Q: What does r²SCAN+U give for CuGaCrO4 (P4_122, tetragonal)?
A: The volume is 10.2 Å³ per atom.

Task: estimate the r²SCAN+rVV10 result for RbSrMgI5 (C2/c, monoclinic).
Answer: quadrupole coupling size (Sr) 34.9 MHz, highest NQR line (Sr) 5.80 MHz, field gradient Vzz (Mg) -0.41 ×10²¹ V/m², field gradient's asymmetry (Mg) 0.51, quadrupole coupling size (Mg) 1.97 MHz and highest NQR line (Mg) 0.564 MHz

Task: estimate the DFT-r2SCAN result for SrMgIrO6 (P312, trigonal).
Answer: interband ε2 (0.5 eV) 13, interband ε2 (0.75 eV) 1.2, interband ε2 (1 eV) 0.12, interband ε2 (1.25 eV) 3.2, interband ε2 (1.5 eV) 6.3 and interband ε2 (2 eV) 13

Q: What does DFT-HSE06 give for the V_F-H_i associate in α-calcium fluoride?
A: The binding energy (positive if they attract) (v_F(+1) + H_i(+1) → v_F–H_i(+2)) is -0.24 eV.